Calculated properties

r2SCAN predicts that CaNiH3 in Pm-3m has a smallest principal plasma frequency ħω_p of 5.34 eV, a plasma frequency anisotropy ω_p,mid/ω_p,max along the principal axes of 1, an integrated solar absorptance A_sol of an optically flat surface of 38 %, a visible light transmission (VLT) at 10 nm film thickness of 77 %, a plasmonic FOM (−Re ε/Im ε) at 633 nm of 0.41 and a power reflection coefficient at 633 nm of 29 %.
PBEsol gives Zr₃ScN in Pm3̄m (wavelength: 633, thickness: 10) a smallest principal plasma frequency ħω_p of 3.73 eV, a plasma frequency anisotropy ω_p,mid/ω_p,max along the principal axes of 1, a power reflection coefficient at 633 nm of 53 %, a plasmonic FOM (−Re ε/Im ε) at 633 nm of 0.19, a color coordinate L* of 74 and a CIELAB a* of 4.